PET-MAD-S 1.6 (machine-learned potential) run on KBeN (space group Cmce) finished: volume of the conventional unit cell (24 atoms) = 322.5 Å³
DFT (LDA) run on tetragonal barium titanate (space group P4mm) finished: unit cell volume (5 atoms) = 62.20 Å³
DFT-PBEsol run on cubic PbSrSn2O6 (space group Fm-3m) finished: volume of the unit cell = 538.3 Å³, number of formula units Z = 4
r2SCAN+rVV10 run on C5H5AgO4 (space group C2/c) finished: unit cell volume (Z = 8) = 1190 Å³, volume per atom = 9.920 Å³
DFT-PBEsol run on fcc ruthenium finished: volume of the conventional unit cell (4 atoms) = 53.44 Å³
r2SCAN+rVV10 run on AuGaHfO3 (space group P21/c) finished: conventional cell volume = 949.0 Å³, number of formula units Z = 12
PBEsol+D3(BJ) run on tetragonal calcium thioaluminate (space group P-42m) finished: unit cell volume (Z = 1) = 164.2 Å³
DFT-PBEsol run on RbCrSe2 (space group R3m) finished: unit-cell volume (hexagonal axes, Z = 3) = 286.3 Å³
rev-vdW-DF2 run on L12 ScRh3 finished: volume of the unit cell (Z = 1) = 59.28 Å³
DFT-PBEsol run on orthorhombic Li4AgCu (space group Amm2) finished: conventional cell volume = 177.4 Å³, number of formula units Z = 2, volume per atom = 14.78 Å³
MACE-MPA-0 (machine-learned potential) run on zircon-type scandium arsenate finished: volume of the unit cell (Z = 4) = 290.8 Å³, volume per atom = 12.12 Å³
HISS run on tetragonal PtZn8 (space group I4/mmm) finished: volume of the conventional unit cell (18 atoms) = 257.3 Å³
DFT (r2SCAN) run on TiCuGeAs (space group P4/nmm) finished: volume of the unit cell = 121.3 Å³, number of formula units Z = 2
PET-OMat-S+D3(BJ) (machine-learned potential) run on trigonal In7GaSe4S4 (space group P3m1) finished: unit cell volume = 435.9 Å³, number of formula units Z = 1
hybrid DFT (HSE06) run on cubic indium(I) bromide (space group Pm-3m) finished: cell volume V (Z = 1) = 63.62 Å³
GAM run on rhombohedral Cd2HgMg2S5 (space group R3m) finished: cell volume V (hexagonal axes) = 766.6 Å³, number of formula units Z = 3
DFT-PBEsol run on tetragonal CsRbCl2 (space group P4/mmm) finished: conventional cell volume = 152.5 Å³, number of formula units Z = 1
SOGGA run on tetragonal Ga4CN2O (space group I-42m) finished: cell volume = 186.5 Å³, number of formula units Z = 2
DFT-PBE run on orthorhombic V2Cd10Al3 (space group Pnnm) finished: unit cell volume = 619.2 Å³, number of atoms in the cell = 30
DFT (LDA) run on orthorhombic Li2Ga (space group Cmcm) finished: unit-cell volume = 169.5 Å³, number of atoms in the cell = 12
DFT (r2SCAN) run on Ti3BeGe4Sb2 (space group P4/nmm) finished: unit cell volume = 674.8 Å³, number of atoms in the cell = 40
HISS run on orthorhombic Ba2Cu3S5 (space group Cmmm) (remark: doubtful: it relaxed to a cell whose proportions differ from the given one's by over 8%) finished: conventional cell volume (20 atoms) = 497.8 Å³
DFT (LDA) run on tetragonal Ca2OSe (space group P4/nmm) finished: cell volume (Z = 2) = 155.9 Å³, volume per atom = 19.48 Å³
MACE-MPA-0+D3(BJ) (machine-learned potential) run on orthorhombic PbPtO3 (space group Cmcm) finished: cell volume = 267.7 Å³, number of formula units Z = 4
DFT-PBEsol run on RuCu2Al2 (space group Cm) finished: unit cell volume = 128.9 Å³, number of atoms in the cell = 10
DFT (r2SCAN) run on trigonal Nb8Co12GaSiGe2 (space group P3m1) finished: volume of the conventional unit cell (Z = 1) = 308.3 Å³
DFT (r2SCAN) run on monoclinic MgSbTe2Cl (space group C2/m) finished: volume of the unit cell (20 atoms) = 623.8 Å³
optPBE-vdW run on Cd2Sn2AsBiSb2 (space group C2) finished: unit-cell volume (Z = 2) = 569.6 Å³, volume per atom = 35.60 Å³
DFT-PBEsol run on RbLiS (space group P-6m2) finished: unit cell volume (Z = 1) = 73.56 Å³
DFT (r2SCAN) run on monoclinic Ba2AlGe2 (space group C2/m) finished: unit cell volume = 621.4 Å³, number of atoms in the cell = 20
DFT (LDA) run on trigonal Ga6P3AsSb2 (space group P3m1) finished: unit-cell volume = 272.9 Å³, number of atoms in the cell = 12
SOGGA11 run on Ce2Co2Si3Ge3 (space group C2) finished: unit-cell volume = 350.4 Å³, number of formula units Z = 2